Computed values

* CoCu5Sn6 (R-3, #148), (11-20) surface, slab thickness = 3.5 Å: r2SCAN surface energy σ 0.8 J m⁻²
* Sr6SeS5 (C2/m, #12), selenium-on-sulfur antisite defect (Se(S)), at (x, y, z) = (0, 0.33, 0), Wyckoff 4g: r²SCAN+rVV10 with HSE06 band edges trap level E_t − E_v (+/0) 0.04 eV, donor ionization energy (+/0) 3.31 eV